Simulation summary

[HSE06 + spin-orbit coupling] In0.75Ga0.25As0.4375P0.5625/In0.75Ga0.25As0.6875P0.3125 interface, coherently strained to (001)-oriented InP: band offset CBM(second layer) − CBM(first layer) = -0.119 eV, band offset VBM(first layer) − VBM(second layer) = -0.124 eV, calculated energy gap of the first layer = 0.999 eV, calculated energy gap of the second layer = 0.756 eV
[HSE06 + spin-orbit coupling] Si1−xGex (x = 0.125)/Si1−xGex (x = 0.8125) interface, coherently strained to (001)-oriented Si: band offset CBM(second layer) − CBM(first layer) = 0.267 eV, band offset VBM(first layer) − VBM(second layer) = -0.718 eV, calculated energy gap of the first layer = 1.02 eV, calculated energy gap of the second layer = 0.571 eV